Simulation summary

DFT-PBEsol run on half-Heusler lithium zinc arsenide, under biaxial strain of -1% in the (001) plane finished: minimum optical phonon frequency ω_min at the Γ point (imaginary modes negative) = 185.5 cm^-1, Tr(κL)/3 at 300 K = 7.388 W m⁻¹ K⁻¹, basal-plane (⊥ c) lattice thermal conductivity at T = 300 K = 7.288 W m⁻¹ K⁻¹, lattice thermal conductivity κL along c at 300 K = 7.589 W m⁻¹ K⁻¹, isotopically pure lattice thermal conductivity κ_pure at 300 K, averaged over x, y and z = 7.567 W m⁻¹ K⁻¹
DFT-PBEsol run on B3N2P (#119) finished: minimum optical phonon frequency ω_min at the Γ point (imaginary modes negative) = 350.9 cm^-1